At the r2SCAN level, the zinc indium hafnium nitride ZnInHfN3 in Cmc21, no. 36 shows a net magnetic moment μ of 0.0 μB per atom.